chromium vanadate (CrVO<sub>4</sub>) in Pnc2
functional: r2SCAN+U
cell volume: 117.2 Å³
number of atoms in the cell: 12

WAlO<sub>4</sub> in Cmmm
functional: HSE06
unit cell volume (Z = 2): 118.1 Å³

CsLiB<sub>2</sub>Cl<sub>8</sub> in R-3
functional: r2SCAN+rVV10
unit cell volume (hexagonal axes): 834.8 Å³
number of formula units Z: 3

NbAuAl in P6<sub>3</sub>/mmc
functional: GGA-PBEsol
unit cell volume (6 atoms): 98.56 Å³

cobalt (Co) in Fm-3m
functional: rSCAN
unit cell volume (4 atoms): 43.44 Å³

Sc<sub>2</sub>CO in R-3m
functional: r2SCAN+rVV10
cell volume V (hexagonal axes): 142.6 Å³
number of formula units Z: 3

SnBi in R-3m
functional: r²SCAN
unit cell volume (hexagonal axes): 177.4 Å³
number of atoms in the cell: 6
volume per atom: 29.57 Å³

Sr5CaO6 in C2/m
functional: MACE-MPA-0 (machine-learned potential)
volume of the unit cell: 407.7 Å³
number of formula units Z: 2

Rb<sub>2</sub>CuAgZn<sub>2</sub>Se<sub>4</sub> in C2/m
functional: r²SCAN
unit cell volume: 538.1 Å³
number of atoms in the cell: 20

Mn3Co in Fm-3m
functional: PET-OMat-S (machine-learned potential)
cell volume: 190.1 Å³
number of formula units Z: 4

Cu<sub>4</sub>S<sub>3</sub>I in P3m1
functional: r2SCAN+rVV10
volume of the unit cell (8 atoms): 150.2 Å³

RuCu<sub>4</sub>Al<sub>2</sub> in I4mm
functional: r²SCAN
unit cell volume: 180.0 Å³
number of formula units Z: 2

Zn<sub>3</sub>Sn in Fm-3m
functional: r²SCAN
cell volume V (16 atoms): 293.3 Å³
volume per atom: 18.33 Å³

Co<sub>6</sub>Si<sub>2</sub>B in P-62m
functional: r²SCAN
conventional cell volume: 90.36 Å³
number of formula units Z: 1

BaSr<sub>2</sub>Zn in P4mm
functional: GGA-PBEsol
cell volume V: 165.2 Å³
number of formula units Z: 1

ScZrSnN in P-6m2
functional: SevenNet-0 (machine-learned potential)
volume of the conventional unit cell (8 atoms): 138.7 Å³